crystal  space group  system  functional  result
BiGaTeO6  P312  Te vacancy, in the growth that favours it most  r²SCAN with HSE06 band edges  formation energy with Fermi level at valence band top (charge -5) 14.88 eV; formation energy with Fermi level at valence band top (charge -6) 16.22 eV
Sc2Ni2Cd3  Cmmm  -  anisotropic Eliashberg theory in r²SCAN  superconducting temperature by anisotropic Eliashberg theory in r2SCAN, with any correction for spin-orbit coupling 0.2 K